Calculated properties

Fe2CoNi in Pm-3m, #221 by DFT-r2SCAN → theoretical density 8.32 g/cm3, formation energy ΔEcp relative to the most competing phases 79 meV atom⁻¹, cohesive energy (E_coh) 4.76 eV atom⁻¹, density of states at the Fermi energy 1.06 per eV per atom